Computed values

Q: What does r²SCAN give for PrPtSn (space group Pnma)?
A: The absorption cross section per particle volume (C_abs/V) for a small sphere immersed in water, 400 to 700 nm is 17 μm²/μm³ and the absorption cross section per particle volume (C_abs/V) for a small sphere immersed in water, 700 to 1350 nm is 6.7 μm²/μm³.

Q: What does r2SCAN shifted to the HSE06 gap give for Hg2Mo2O7 (mercury molybdenum oxide) (space group P-1, no. 2)?
A: The refractive index at 589 nm in a direction 52° from the a axis is 2.30, the refractive index for 589 nm light polarised at an angle of 9° to the b-axis is 2.44 and the refractive index at 589 nm at 33° to the c axis is 2.83.

Q: What does r²SCAN give for CaPd5As2 (space group Immm)?
A: The plasma frequency is 3.4 eV, the root-mean-square Fermi velocity is 0.31 ×10⁶ m/s, the logarithmic average phonon frequency ω_log is 10 meV, the ħω̄_2 is 13 meV, the λ⟨ω²⟩ is 150 meV² and the energy below which phonons contribute 50% of the EPC constant λ is 9.6 meV.

Task: estimate the r²SCAN result for Y11Ta5O28 (space group Pm).
Answer: bulk elastic modulus 175 GPa

Q: What does r2SCAN+rVV10 give for ZrAtBr3 (space group Cc, no. 9)?
A: The ΔE_f is -1.37 eV atom⁻¹.

Task: estimate the r2SCAN+rVV10 result for the hexagonal CdSe (10-10)/cubic PbS (111) interface.
Answer: ideal work of separation 0.52 J/m^2, minimum distance across the interface d_min 2.62 angstrom and dipole potential step across the interface 1.06 eV

Q: What does DFT-LDA give for rock salt calcium selenide?
A: The volume per atom is 24.4 Å^3/atom.

Task: estimate the r²SCAN result for TlCuGaF6 (thallium copper gallium fluoride) (space group C2, no. 5).
Answer: calculated minimum direct energy gap 1.38 eV and calculated band gap including spin-orbit coupling 1.33 eV